{"formula": "WON", "sg": "P21/c", "case": "no spin", "xc": "DFT (r2SCAN)", "density [g cm⁻³]": 11.73, "cohesive energy of the solid [eV per atom]": 6.42, "DOS at EF [per eV per atom]": 0.367}
{"formula": "NaCaSbTe3", "sg": "Imm2", "xc": "DFT (r2SCAN)", "density [g cm⁻³]": 4.93, "energy relative to competing phases [meV atom⁻¹]": 41, "cohesive energy of the solid [eV per atom]": 3.05}
{"formula": "Ag10HgSb", "sg": "C2", "xc": "DFT-PBEsol", "density [g cm⁻³]": 10.86, "DOS at EF [per eV per atom]": 0.29}
{"formula": "Sr2MnZnSb2F2", "sg": "P-4m2", "xc": "DFT (r2SCAN)", "density [g cm⁻³]": 5.46, "energy relative to competing phases [meV atom⁻¹]": -5, "cohesive energy of the solid [eV per atom]": 3.92}